First-principles data

2H-SnS2 (space group P-3m1)
functional: derived from the RPA on formation and cohesion (on PBEsol's orbitals)
random-phase approximation (RPA) formation energy E_f normalized per S atom: -0.78 eV